Computed values

Task: estimate the r²SCAN+rVV10 result for non-crystalline Zr₂₄.₈Y₇.₄Hf₃.₂O₅₉.₄N₅.₂ (remark: a learned potential made the glass).
Answer: vibrational contribution to the entropy at room temperature 2.35 k_B per atom and ZPE 66.3 meV per atom

Task: estimate the DFT-r2SCAN result for Ba7Sr8 (P42/mnm).
Answer: energy above the convex hull 42 meV per atom, cohesive energy of the solid 1.88 eV per atom, Fermi-level density of states 0.97 per eV per atom, bare Sommerfeld coefficient 34.2 mJ/(mol K²) and density ρ 2.97 g/cm^3